{"compound": "AlHg2KTe4", "space_group": "P3_121", "system": "temperature: 200", "method": "Boltzmann equation in r²SCAN", "orientation-averaged phonon thermal conductivity at 200 K from r²SCAN Boltzmann transport calculations [W m⁻¹ K⁻¹]": 0.36, "lowest principal lattice thermal conductivity at 200 K from the phonon Boltzmann equation with r2SCAN force constants [W m⁻¹ K⁻¹]": 0.21, "highest-to-lowest directional ratio of lattice thermal conductivity κl at 200 K obtained by solving the BTE with r2SCAN force constants": 2.07, "mean fractional phonon linewidth at T = 200 K from r²SCAN Boltzmann transport calculations [%]": 3.20, "Wigner coherence term as a fraction of the total lattice thermal conductivity at 200 K (r2SCAN, Boltzmann transport) [%]": 22.00}